DFT results

At the DFT (r2SCAN) level, CuTaO3 (C2/m) shows a volume of the conventional unit cell (Z = 8) of 549.6 Å³.
At the DFT (r2SCAN) level, Co2Sc3Zr2 (C2/m, monoclinic) shows a unit cell volume (Z = 2) of 273.0 Å³.
According to DFT-PBEsol, Ag2BaHfSe4 (I222, orthorhombic) has a cell volume (Z = 2) of 430.5 Å³ and a volume per atom of 26.90 Å³.
At the DFT (r2SCAN) level, Ba2CuPd2 (C2/c, monoclinic) shows a unit cell volume of 509.4 Å³ and a number of atoms in the cell of 20.
According to hybrid DFT (HSE06), Cd2LuNbO6 (R3, rhombohedral) has a volume of the unit cell (hexagonal axes) of 387.6 Å³ and a number of formula units Z of 3.
At the DFT (r2SCAN) level, face-centered cubic silver shows a unit cell volume (4 atoms) of 69.20 Å³.
At the mBEEF level, Au2CdSn (Fm-3m, cubic) shows a unit cell volume (Z = 4) of 320.3 Å³ and a volume per atom of 20.02 Å³.
At the SevenNet-l3i5 (machine-learned potential) level, Al2CoLaLi (P4/mmm, tetragonal) shows a unit cell volume of 95.04 Å³ and a number of atoms in the cell of 5.
According to MS-PBEl, CdFe2Ti8Zn (I4/mmm, tetragonal) has a volume of the unit cell of 377.5 Å³ and a number of atoms in the cell of 24.
According to DFT-PBEsol, Sc4GeBiTe2 (P2/m) has a volume of the conventional unit cell (Z = 1) of 191.5 Å³.
At the DFT (r2SCAN) level, Au2O2Sr (I4_1/amd, tetragonal) shows a cell volume V (20 atoms) of 350.4 Å³.
At the r2SCAN+D3(BJ) level, BrCl2I3Y2 (P1, triclinic) shows a unit cell volume of 312.0 Å³ and a number of formula units Z of 1.